Simulation summary

compound; space group; functional; unit cell volume (Z = 1) [Å³]
tetragonal Zr₈Co₂NiPd; P422, No. 89; r²SCAN; 224.4